Computed values

## Cu₂NiAl₂B₂ in Cmmm
SevenNet-l3i5 (machine-learned potential) results
volume of the unit cell: 150.5 Å³
number of atoms in the cell: 14
volume per atom: 10.75 Å³

## D019 MoIr₃
HSE12s results
volume of the unit cell: 112.1 Å³
number of formula units Z: 2

## Y₄SiPTeSe in P2/m
DFT-PBEsol results
volume of the unit cell: 195.2 Å³
number of formula units Z: 1
volume per atom: 24.41 Å³

## Ag2HgGeTe2S2 in Fmm2
r2SCAN+rVV10 results
volume of the unit cell: 866.6 Å³
number of atoms in the cell: 32

## ZnSiN₂ in P6̄m2
r2SCAN+D3(BJ) results
volume of the unit cell: 45.59 Å³
number of formula units Z: 1
volume per atom: 11.40 Å³

## La8BiGa15O36 in Cm
r2SCANh results
volume of the unit cell (120 atoms): 1597 Å³

## RbKCsRhH₆ in P3m1
DFT-PBEsol results
volume of the unit cell (10 atoms): 223.1 Å³

## In₃N₂As in I4̄m2
DFT-PBEsol results
volume of the unit cell: 228.7 Å³
number of atoms in the cell: 12
volume per atom: 19.06 Å³